We ran a calculation of effective masses (r2SCAN on HSE06's structure, without spin-orbit coupling) on Tl4SiS4 (Cc) and found that its electron DOS mass is 1.67 m₀, its valence-band DOS effective mass is 1.19 m₀, its average effective mass of holes is 1.15 m₀, its closest approach in energy of the next band to the lowest conduction band in the vicinity of the CBM is 0.00 eV, its electron effective mass in the lightest direction is 0.75 m₀ and its maximum directional electron effective mass is 1.50 m₀.
When Mg2CdS3 (Fdd2) is calculated with r²SCAN, the electron DOS mass is 0.27 m₀, the valence-band DOS effective mass is 3.34 m₀, the closest approach in energy of the next band to the lowest conduction band in the vicinity of the CBM is 0.92 eV, the electron effective mass in the lightest direction is 0.26 m₀, the maximum directional electron effective mass is 0.28 m₀ and the abs(E_c↑ − E_c↓) is 0.00 eV.
We ran r2SCAN+rVV10 on BaY2O4 (Pnma) and found that its electron DOS mass is 0.73 m₀, its valence-band DOS effective mass is 3.46 m₀, its closest approach in energy of the next band to the lowest conduction band in the vicinity of the CBM is 0.40 eV, its electron effective mass in the lightest direction is 0.40 m₀, its maximum directional electron effective mass is 1.15 m₀ and its abs(E_c↑ − E_c↓) is 0.00 eV.
We ran r²SCAN on Ba3GeO5 (I4/mcm) and found that its electron DOS mass is 0.46 m₀, its valence-band DOS effective mass is 7.24 m₀, its closest approach in energy of the next band to the lowest conduction band in the vicinity of the CBM is 0.54 eV, its electron effective mass in the lightest direction is 0.42 m₀, its maximum directional electron effective mass is 0.50 m₀ and its abs(E_c↑ − E_c↓) is 0.00 eV.
We ran r²SCAN on Ag2Zn2SiO5 (C2) and found that its electron DOS mass is 0.29 m₀, its valence-band DOS effective mass is 13.09 m₀, its closest approach in energy of the next band to the lowest conduction band in the vicinity of the CBM is 4.73 eV, its electron effective mass in the lightest direction is 0.27 m₀, its maximum directional electron effective mass is 0.34 m₀ and its abs(E_c↑ − E_c↓) is 0.00 eV.
When NaTlS3 (Cm) is calculated with r2SCAN+rVV10, without spin-orbit coupling, at 300 K, the electron DOS mass is 0.70 m₀ and the valence-band DOS effective mass is 3.84 m₀.